Computed values

- monoclinic KTcO3 (001) (P2_1/m), 6.5 Å thick film: DFT-HSE06 surface electron affinity 2.00 eV
- monoclinic BaMgGeS4 (P2_1/m): r²SCAN+rVV10 shifted to the HSE06 gap refractive index at 589 nm (along b) 2.28, refractive index at 589 nm (at 6° from a) 2.30, refractive index at 589 nm (nearly perpendicular to the ab plane) 2.37